Calculated properties

Formula & Symmetry & Functional & Result \\
\hline
Mn$_{13}$Fe$_{2}$ & P$\bar{1}$, triclinic & DFT (r2SCAN) & volume of the unit cell (Z = 1) 211.6 Å³ \\
MAX-phase Ti$_{2}$GaN & - & DFT (PBEsol) & volume of the unit cell (8 atoms) 101.2 Å³; volume per atom 12.65 Å³ \\